Calculated properties

Calculations on Y2NiZnSi2 (Pmm2) with OFR2 yield a near-Fermi-level density of states (DOS, window half-width ≈ 0.2 eV) of 0.561 states/eV per atom.